Calculated properties

Compound & Space group & Method & Remark & Valence-band discontinuity ΔEv seen by holes from InP (HSE06 hybrid functional) [eV] \\
\hline
SnSc₂O₅ (310) surface & C2/c & band alignment (HSE06, as a correction to r2SCAN) & about 0.5 eV less on a face of like energy & 1.92 \\